Computed values

AuAgSe (space group C2/m); r2SCAN; percentage of solar radiation absorbed by an opaque slab: 68 %; luminous transmittance of a 10 nm thick film: 43 %; hyperbolic window width: 0.00 eV; absorptive part ε$_{2}$ of the interband dielectric function averaged from 800 to 2500 nm: 2.3
GaP, $\mathrm{Mg_{Ga}}$-$\mathrm{Zn_{Ga}}$; HSE06; (−/2−) level relative to the valence band maximum: 0.39 eV; (−/2−) level's depth below the conduction band minimum: 1.85 eV
AlGaMn$_{4}$ (space group Cmmm), (001) in-plane biaxial strain of -3.6%, no out-of-plane cell relaxation; PBEsol; N(E) within ~0.2 eV of E$_{F}$: 0.853 states/eV per atom; energy relative to the unstrained structure: 55.10 meV atom⁻¹; average of the two in-plane principal stresses (tension taken as positive): -24.12 GPa
CdCa$_{2}$O$_{3}$ (space group P$\bar{3}$m1); LDA (remark: doubtful: it includes the strain energy of another functional's geometry); formation energy from the elements: -2.6 eV/atom
HfTe$_{3}$ (space group P2$_{1}$/m), at T = 300 K; r2SCAN+rVV10; median group velocity of heat-carrying phonons along the direction of highest thermal conductivity: 1.4 km/s; median heat-carrier lifetime in the most thermally conductive direction: 16 ps
Bi$_{2}$PtPd (space group P$\bar{3}$m1); r2SCAN; volume: 23 A^3/atom
Cs2Zn(SO4)2·6H2O (space group P21/c); r2SCAN; elastic constant C$_{44}$: 8.5 GPa; elastic constant C$_{55}$: 14.1 GPa; elastic constant C$_{66}$: 5.4 GPa; elastic constant C$_{15}$: -6.6 GPa; elastic constant C$_{25}$: 0.7 GPa; elastic constant C$_{35}$: -4.2 GPa
Li2NiCo(PO4)2 (space group P21/m); r2SCAN+U; magnetic moment: 0.0 Bohr magnetons per atom
RhZnCuO$_{4}$ (space group Imma), at T = 600 K; r2SCAN; median free path of the heat carriers: 69 nm; median v$_{g}$ (heat carriers): 3.3 km/s; median relaxation time of heat-carrying phonons: 16 ps
YPS (space group Pnma), $\mathrm{Sr_{Y}}$ defect (site 2 of 2), 1 in every 16 substituted; HISS (remark: doubtful); total spin moment m$_{s}$ of the cell: 0.500 Bohr magnetons; largest single-site spin moment (m$_{max}$): 0.051 Bohr magnetons
ZnHoCsTe$_{3}$ (space group Cmcm); r2SCAN+rVV10; maximum phonon wavenumber: 198 cm⁻¹; maximum ω$_{LO}$(Γ): 198 cm⁻¹; ⟨ω$_{ph}$⟩: 96 cm⁻¹; equivalent Debye temperature for the first phonon frequency moment: 184 K; largest phonon band gap: 0 cm⁻¹; E$_{ZPE}$: 17.9 meV atom⁻¹
AgSb$_{4}$Te$_{7}$ (space group P$\bar{3}$m1); r2SCAN+rVV10; electronic DOS at the Fermi energy: 0.35 per eV per atom
Mo(100) [Im-3m] grown on RbLaS2(10-14) [R-3m]; r2SCAN+rVV10; shortest interfacial contact distance: 2.54 Å; interface dipole potential step ΔV: 1.78 eV
V$_{2}$TlCl$_{6}$ (space group C2/m); HSE06; largest sphere-integrated V moment magnitude: 2.42 Bohr magnetons
C$_{2}$H$_{4}$F$_{2}$O$_{6}$Pb$_{2}$S$_{2}$ (space group C2/c); r2SCAN+rVV10; C 2p PDOS per atom integrated over occupied states: 3.1; normalized first moment of the occupied C 2p projected density of states about the VBM: -4.65 eV; O 2p PDOS per atom integrated over occupied states: 4.8; normalized first moment of the occupied O 2p projected density of states about the VBM: -2.91 eV; S 3p PDOS per atom integrated over occupied states: 1.3; normalized first moment of the occupied S 3p projected density of states about the VBM: -6.09 eV
CaBaF$_{4}$ (space group Cmc2$_{1}$); PET-MAD-S 1.6 (machine-learned potential); bulk elastic modulus: 46 GPa
AlZn$_{5}$Ca$_{6}$ (space group Cmmm); r2SCAN; mean Bader charge on calcium atoms: 1.29 e; mean Bader charge on zinc atoms: -1.26 e; mean Bader charge on aluminum atoms: -1.44 e
MoIn$_{2}$O$_{6}$ (space group P4$_{2}$/mnm), $\mathrm{In_{Mo}}$ defect; DD-RSH-CAM; (2−/3−) level relative to the valence band maximum: 2.29 eV; (2−/3−) level's depth below the conduction band minimum: 0.82 eV
VTiInF$_{6}$ (space group C2/c); r2SCAN+U; elastic constant C$_{11}$: 63.6 GPa; elastic constant C$_{12}$: 40.1 GPa; elastic constant C$_{13}$: 25.5 GPa; elastic constant C$_{22}$: 69.8 GPa; elastic constant C$_{23}$: 27.0 GPa; elastic constant C$_{33}$: 34.1 GPa
Sb$_{3}$AsS$_{6}$ (space group Pmc2$_{1}$), two-dimensional structure, N = 2 layers; r2SCAN+D3(BJ); cleavage energy: 0.5 J/m2
YTlSe$_{2}$ (space group R$\bar{3}$m), carriers: electrons; PBEsol, with HSE06's band energies; mobility of electrons along the most favourable axis, calculated with full matrix elements: 16 cm2/V·s; electron mobility perpendicular to the c axis in a tetragonal, trigonal or hexagonal crystal: 11 cm2/V·s; electron mobility along the c axis of a tetragonal, trigonal or hexagonal crystal: 16 cm2/V·s; density-of-states-mass-weighted electron mobility: 68 cm2/V·s; electron transport lifetime τ$_{tr}$: 8 fs; magnitude of the thermoelectric power α for electron doping of 10¹⁸ cm⁻³ within that model: 610 uV/K
CdMn2Cl6 (space group P-31m); r2SCAN+U+rVV10; electron band mass: 0.62 m0
Ga$_{2}$Te$_{5}$ (space group Cc); r2SCAN+rVV10; m$_{h}$* (DOS): 2.7 m0; hole effective density of states (Nv) at room temperature: 1.1e+20 per cm³; ΔE(VB1–VB2): 0.00 eV
TiHfSe$_{2}$Te$_{2}$ (space group P2/m); optB88-vdW; formation energy from the elements: -1.1 eV/atom
PdNiHf$_{4}$ (space group P4/mcc); r2SCAN; optical dielectric constant (real part, 633 nm): -7.3; ε$_{2}$ at 633 nm: 19
AlFe$_{8}$Sc$_{3}$ (space group R3m); r2SCAN; shortest Fe–Fe distance: 2.41 Å; NN Fe–Al separation: 2.84 Å; NN Sc–Fe separation: 2.84 Å
CoZn3 (space group P63/mmc); r2SCAN; reflectance at 450 nm: 46 %; reflectance at 550 nm: 56 %; reflectance at 633 nm: 62 %; reflectance at 650 nm: 63 %
BiB2O4F (space group P32), Bi vacancy; DD-RSH-CAM; (−/3−) level relative to the valence band maximum: 3.04 eV; (−/3−) level's depth below the conduction band minimum: 4.36 eV
DyNiGa4 (space group Cmcm); r2SCAN; volume-normalised absorption cross-section of a small spherical particle in water over 400–700 nm: 12 μm²/μm³; volume-normalised absorption cross-section of a small spherical particle in water over 700–1350 nm: 4.0 μm²/μm³
ZrSi$_{3}$C$_{4}$ (space group P$\bar{4}$m2); r2SCAN (remark: doubtful); average ε$_{∞}$: 9.351; static refractive index n(0) averaged over directions: 3.058
CuCaF$_{6}$ (space group R$\bar{3}$), (0001) plane strained biaxially by +0.8%; PBEsol (remark: without LO-TO splitting); maximum zone-center phonon frequency (no LO-TO splitting): 551 cm⁻¹
wurtzite ZnO (space group P63mc), In on Zn's site next to Mg on Zn's site; r2SCAN; pair binding energy for $\mathrm{In_{Zn}}^{+}$ + $\mathrm{Mg_{Zn}}^{0}$ ⇌ ($\mathrm{In_{Zn}}$–$\mathrm{Mg_{Zn}}$)$^{+}$ (energy released on pairing): -0.01 eV